| crystal | symmetry | method | elastic Debye temperature θ_D [K] | measured |
|---|---|---|---|---|
| W2Ru5Co | Amm2 | HSE06 hybrid DFT | 508.8 | - |
| Na₃ReO₄ | No. 121 | DFT-LDA | 300.0 | - |
| Mg₂AuNi | No. 123 | DFT (PBEsol) | 252.6 | - |
| Cs₂SiCl₅I | No. 107 | HSE06 hybrid DFT | 124.8 | - |
| CaYTeSe | R3m | DFT (PBEsol) | 287.6 | - |
| Sr2CaSbBrCl2 | P4/mmm | DFT (PBEsol) | 241.4 | - |
| ordered CaS₀.₂₅Se₀.₇₅ | No. 65 | DFT (PBEsol) | 358.7 | - |
| ordered In₀.₂Al₀.₈P₀.₄As₀.₆ | No. 119 | DFT-LDA | 387.6 | - |
| In₂AlSbAs₂ | No. 44 | PET-OMat-S (machine-learned potential) | 245.2 | - |
| NbV₃Ni₈ | No. 71 | PET-OMat-S (machine-learned potential) | 327.9 | - |
| Ca6Si2SO | C2/m | PBEsol+D3 | 364.8 | - |
| In₅As₃S₂O | No. 25 | SevenNet-l3i5 (machine-learned potential) | 183.2 | - |
| La₂Se₃ | No. 12 | DFT (PBEsol) | 199.8 | La2Se3 (Th3P4-defect structure, I-43d): Debye temperature = 347 K |
| GeN₃Cl | No. 11 | DFT (PBEsol) | 194.2 | - |
| Mg₅Pt₆Al | No. 71 | r2SCAN meta-GGA | 332.7 | - |
| La₂CuSi | No. 225 | DFT (PBEsol) | 208.9 | - |